DFT results

Q: What does r²SCAN give for Sr3MgO4 (P4/mmm)?
A: The unit cell volume is 124.9 Å³, the number of formula units Z is 1 and the volume per atom is 15.61 Å³.

Task: estimate the r²SCAN result for LaCeOs2P2O2 (No. 99).
Answer: unit cell volume 135.6 Å³ and number of atoms in the cell 8

Task: estimate the r²SCAN result for TaVSe5 (No. 107).
Answer: unit cell volume 515.2 Å³ and number of formula units Z 2

Q: What does MACE-MPA-0 (machine-learned potential) give for Al2Ga2PAs2Sb (No. 8)?
A: The unit cell volume is 387.3 Å³ and the number of formula units Z is 2.